First-principles data

[r2SCAN meta-GGA] Ni₈SbP₂ [C2/m]: density = 8.35 g/cm³
[r2SCAN meta-GGA] Pd₄InSi [Pnma]: density = 10.04 g/cm³, energy above competing phases = 13 meV/atom, cohesive energy = 4.53 eV/atom, states at Fermi level = 0.31 per eV per atom
[r2SCAN meta-GGA] aluminum phosphate [Cm]: density = 2.16 g/cm³, energy above competing phases = 1079 meV/atom, cohesive energy = 4.84 eV/atom; vs experiment: AlPO4 (trigonal, P3121): density = 2.56 g/cm³ (single crystal, 298 K)
[r2SCAN meta-GGA] KCaAg₁₀ [P6/mmm]: density = 7.54 g/cm³, cohesive energy = 2.71 eV/atom, states at Fermi level = 0.309 per eV per atom
[r2SCAN+rVV10] ordered PdSnSe₂.₅S₀.₅ [Cm]: density = 5.605 g/cm³, mean distance to the nearest neighbour = 2.467 Å, lattice constant a = 15.30 Å, lattice constant b = 3.723 Å, lattice constant c = 9.559 Å, β of the conventional cell = 107.3 °
[DFT (PBEsol)] hexagonal tantalum diboride: density = 12.42 g/cm³, energy above competing phases = 33 meV/atom, states at Fermi level = 0.32 per eV per atom; vs experiment: density = 12.58 g/cm³
[DFT (PBEsol)] InScO₃ [P6₃/mmc]: density = 5.398 g/cm³, mean distance to the nearest neighbour = 2.082 Å, lattice constant a = 3.431 Å, lattice constant c = 12.54 Å, mean distance from the Sc site to its 5 nearest neighbours = 2.032 Å
[r2SCAN meta-GGA] Zr2TaSe [P4/nmm]: density = 8.58 g/cm³, energy above competing phases = 97 meV/atom, cohesive energy = 6.16 eV/atom, states at Fermi level = 0.69 per eV per atom
[r2SCAN meta-GGA] Cd₅HgS₆ [P3m1]: density = 5.180 g/cm³, mean distance to the nearest neighbour = 2.547 Å, lattice constant a = 4.170 Å, lattice constant c = 20.33 Å, mean distance from the S site to its 4 nearest neighbours = 2.550 Å
[r2SCAN+U] cesium iron pyrophosphate [P2₁/c]: density = 3.83 g/cm³, energy above competing phases = -36 meV/atom
[r2SCAN+rVV10] Cs₂MgP₂O₆ [R-3m]: density = 4.67 g/cm³, energy above competing phases = 89 meV/atom, cohesive energy = 5.00 eV/atom
[r2SCAN meta-GGA] FeNiAs₆ [C2/m]: density = 6.69 g/cm³, energy above competing phases = -40 meV/atom, cohesive energy = 3.52 eV/atom, states at Fermi level = 0.01 per eV per atom